First-principles data

| compound | symmetry | functional | result |
|---|---|---|---|
| LiSn2Se3 | Immm | anisotropic Eliashberg theory in r2SCAN | r2SCAN superconducting critical temperature from the anisotropic Eliashberg equations 11.1 K |
| NiP8 | P1 | r2SCAN | net spin moment 0.00 Bohr magnetons per atom |